DFT results

With r2SCAN+rVV10, we obtain for Rb₂AcUS₄ (rubidium actinium uranium sulfide) (P2/m) a site moments (U) of 2.63 μB.
Calculations on RbYVCl₆ (rubidium yttrium vanadium chloride) (P3̄1c) with r2SCAN+U+rVV10 yield a site moments (V) of 2.50 μB.